Computed values

Ir₂RhS₈ (space group P1̄); r2SCAN; Rh–neighbour distance averaged over the 6 closest atoms 2.381 Å